First-principles data

r2SCAN meta-GGA predicts that AlInCd$_2$Cs$_2$Te$_6$ [C2/c, monoclinic] has a volumetric mass density of 4.82 g cm⁻³, an energy above the lowest-energy combination of other phases of -1 meV per atom and an E$_{coh}$ per atom of 2.77 eV atom⁻¹.
r²SCAN shifted to the HSE06 gap predicts that FeMgB$_{14}$ [Imma, orthorhombic] has a refractive index n$_a$ at 589 nm of 4.07, a refractive index at 589 nm for light polarized along b of 4.10 and a real part of the refractive index for E ∥ c at 589 nm of 3.61.